DFT-r2SCAN gives Li4 S7 Sb2 (C2) a unit cell volume (26 atoms) of 618.5 Å³.
DFT-HSE06 gives Ni4 Si1 Y1 (Cmmm) a unit cell volume of 159.9 Å³, a number of atoms in the cell of 12 and a volume per atom of 13.33 Å³.
rigid-ion Morse (force field) gives TiO2-II a unit cell volume (12 atoms) of 124.9 Å³.
DFT-r2SCAN predicts that PrCuAl3 (I4mm) has a unit cell volume (Z = 2) of 191.0 Å³.
r²SCAN+rVV10 gives Cs6 Ga1 K3 Sb4 (P63/mmc) a unit cell volume of 1184 Å³ and a number of formula units Z of 2.
MACE-MPA-0 (machine-learned potential) gives hcp Y (P63/mmc) a unit cell volume (2 atoms) of 64.87 Å³.
rVV10 gives S1 Te1 Ti1 (P63mc) a unit cell volume (Z = 2) of 144.2 Å³.
DFT-r2SCAN predicts that Pd3 Rh1 Sr2 Y2 (Pmm2) has a unit cell volume of 195.6 Å³ and a number of atoms in the cell of 8.
r²SCAN+U predicts that Ga2 Ge2 Ni2 O9 (P-3c1) has a unit cell volume (30 atoms) of 286.8 Å³.
DFT-PBEsol gives Al4 As1 N1 P1 Sb1 (I-4) a unit cell volume (Z = 2) of 310.2 Å³ and a volume per atom of 19.39 Å³.
DFT-PBEsol predicts that Co3 Si2 Zr1 (P6/mmm) has a unit cell volume (Z = 1) of 74.81 Å³.
DFT-r2SCAN gives Ge3 Pt4 Rb1 (P4/mmm) a unit cell volume (8 atoms) of 168.5 Å³.
DFT-PBEsol predicts that monoclinic BaBiO3 (C2/m) has a unit cell volume of 328.3 Å³ and a number of atoms in the cell of 20.
r²SCAN+rVV10 predicts that Ba4 O3 (R-3m) has a unit cell volume (hexagonal axes, Z = 3) of 541.8 Å³.
DFT-r2SCAN gives RbAc2NpO6(O2) (P2/m) a unit cell volume (Z = 1) of 204.1 Å³.
DFT-r2SCAN predicts that Au1 C1 N1 S1 (R3m) has a unit cell volume (hexagonal axes, 12 atoms) of 254.5 Å³.
DFT-HSE06 gives orpiment (As2S3) (P21/c) (remark: it relaxed far from the starting structure) a unit cell volume (20 atoms) of 578.2 Å³.
DFT-r2SCAN predicts that Au4 Cd2 La5 Y1 (I4mm) has a unit cell volume (Z = 2) of 655.6 Å³.
DFT-r2SCAN gives Ag1 Be1 Cu1 I4 (I-4) a unit cell volume (Z = 2) of 441.3 Å³.
r²SCAN+SOC predicts that C1 N1 Ta1 Ti3 (Imm2) has a unit cell volume (Z = 2) of 158.3 Å³.
DFT-HSE06 predicts that Hf1 Rh2 Zn1 (Immm) has a unit cell volume (Z = 2) of 121.0 Å³ and a volume per atom of 15.12 Å³.
DFT-PBEsol predicts that N3 Y2 Zr1 (P-3m1) has a unit cell volume (6 atoms) of 79.76 Å³.
DFT-PBEsol predicts that Al4 As1 P3 (P-43m) has a unit cell volume of 170.8 Å³ and a number of formula units Z of 1.
r²SCAN+D3(BJ) gives Bi2 Cd3 Cl8 S2 (C2/m) a unit cell volume (30 atoms) of 779.8 Å³.